2H-ScCuO2, manganese-for-copper substitution (MnCu), 1 in 8
functional: r²SCAN+rVV10
calculated largest eigenvalue gap in the neighborhood of the Fermi level: 0.775 eV
calculated energy of the lowest unoccupied state relative to the highest occupied state: 0.423 eV
measured: undoped ScCuO2 (phase not stated): optical gap 3.3 eV

sodium tetrafluoroaurate (NaAuF4) (I4/mcm)
functional: r2SCAN
in-plane (ab) electron effective mass: 5.6 m0
electron effective mass along [001]: 1.4 m0

NiAuAs4 (P2_1/c)
functional: r2SCAN
CIELAB lightness: 81
CIELAB a*: 0.00
b* value: -2
chroma C*: 2

LaMnGe2 (P2_1/m)
functional: r2SCAN
crystal density: 6.57 g/cm3

CrVCl4 (C2/c)
functional: HSE06
calculated band gap: 3.2 eV

trigonal PtSe2 (0001)/TiO2 (110) [P4_2/mnm] stack
functional: r²SCAN+rVV10
shortest interatomic distance across the interface: 2.97 Å
dipole-induced potential shift at the interface: -0.38 eV

AmOBr (P4/nmm)
functional: r²SCAN+rVV10
mean phonon frequency ⟨ω⟩ for Am atoms: 98 cm-1
mean phonon frequency ⟨ω⟩ for O atoms: 371 cm-1
mean phonon frequency ⟨ω⟩ for Br atoms: 104 cm-1

HfPt5Sb (P4/mmm)
functional: r2SCAN
G: 55.8 GPa
Young's modulus: 153 GPa
ν: 0.37
crystal density: 17.2 g/cm3
inverse volume compressibility: 195 GPa
elastic anisotropy index Aᵁ: 0.81

NiPdIn2 (Pmmm), P4/mmm order
functional: HSE12s
calculated band gap: 0.0 eV

SnTiO3 (R-3c)
functional: r2SCAN
absorption edge at α = 10 μm⁻¹: 2.442 eV
reflectance at 589 nm: 30.06 %
index of refraction at 589 nm: 3.422
k at 589 nm: 0.124

SbOCl (P21/c), (100) surface, ending in Cl over Sb and Cl
functional: r2SCAN
E_surf: 0.1 J/m^2

IrxRh1−xGe (x = 0.25) (Pnma), random solid solution
functional: r2SCAN
mixing enthalpy ΔH_mix: -4.4 meV per atom
regular-solution interaction parameter: -0.047 eV per shared site
crystal density: 10.79 g/cm3
volume in excess of the Vegard's law prediction: -0.2 %

Bi (01-12)/1L-BiOBr
functional: r²SCAN+rVV10
unrelaxed work of separation W_sep: 0.251 J/m^2
interlayer distance: 3.63 Å
contact work function: 4.28 eV
ΔE_vac on adding the sheet: 0.269 eV

CuTaF6 (C2/m)
functional: r²SCAN+rVV10 shifted to the HSE06 gap
zero-frequency electronic refractive index: 1.67
ε∞: 2.80
index of refraction at 589 nm: 1.73
optical anisotropy Δn in the long-wavelength limit: 0.155
refractive-index anisotropy at 589 nm: 0.222
Abbe value: 14

RuPtRhAl (F-43m)
functional: HSE06
average volume per atom: 14 Å³ per atom

HfCo3 (R-3m), double counting: fixed, kelvin: 600
functional: r²SCAN+DMFT at 600 K with a fixed double counting, paramagnetic
paramagnetic DMFT band gap: 0.0 eV

RbHClF (Ima2)
functional: r2SCAN
distance to the convex hull: 11 meV per atom
cohesive energy (E_coh): 3.26 eV/atom
crystal density: 2.69 g/cm3

Li2VO3 (C2/c)
functional: r²SCAN+U
average volume per atom: 9 Å³ per atom

BaNi2HfO6 (Immm)
functional: r²SCAN+U
average volume per atom: 13 Å³ per atom

Pd2PtAg (Cmmm)
functional: r2SCAN
C44: 82.3 GPa
C55: 39.0 GPa
C66: 83.3 GPa

non-crystalline tin zinc oxide (Sn0.53Zn0.47O1.53)
functional: r²SCAN+rVV10
remark: a learned potential made the glass
average O Born effective charge Z*: -2.06 e
average Sn Born effective charge Z*: 4.00 e
average Zn Born effective charge Z*: 2.20 e

LiScSnF6 (P312)
functional: r2SCAN
average volume per atom: 14 Å³ per atom

ZrTaC2 (R-3m)
functional: r2SCAN
resistivity ρa at room temperature: 18 micro-ohm cm
electrical resistivity along the c axis at room temperature: 16 micro-ohm cm

C10H11Cl2N3Pd (P-1)
functional: r²SCAN+rVV10
calculated smallest direct band-gap energy Eg,dir: 3.02 eV

Ca2CrTaO6 (P2_1/c)
functional: r²SCAN+U
C46: -0.4 GPa

Ba2Mn2Bi2O (P6_3/mmc)
functional: r2SCAN
mean Mn spin magnetic moment including the spin polarization it induces: 4.82 μB

FeB-type hafnium monosilicide (Pnma)
functional: r2SCAN
mean phonon frequency ⟨ω⟩ for Hf atoms: 133 cm-1
mean phonon frequency ⟨ω⟩ for Si atoms: 341 cm-1

Sr2PtGa4Ge3 (P-4m2)
functional: r2SCAN
ħω_p (intraband, unscreened): 4.06 eV
minimum unscreened plasma energy over polarizations: 1.55 eV
lowest plasmon energy: 13.37 eV
quasi-static Q_LSPR (−ε1/ε2) at 633 nm: 0.07
total solar absorptance of an opaque surface: 38 %
VLT (10 nm film): 22 %

PtAl4 (I4/mmm), on the lattice of CoAl4
functional: PBEsol
DOS near EF (about ±0.2 eV): 0.331 states/eV per atom

V6GaAl5 (Immm)
functional: r2SCAN
average net Bader charge per V atom: 0.30 e
average net Bader charge per Ga atom: -1.18 e
average net Bader charge per Al atom: -0.13 e

C20H30F6FeP (C2/m)
functional: r²SCAN+rVV10 shifted to the HSE06 gap
zero-frequency electronic refractive index: 1.62
ε∞: 2.62
index of refraction at 589 nm: 1.64
optical anisotropy Δn in the long-wavelength limit: 0.073
refractive-index anisotropy at 589 nm: 0.091
Abbe value: 37

GeB2Se4 (I422)
functional: PET-OMat-S (machine-learned potential)
average volume per atom: 20 Å³ per atom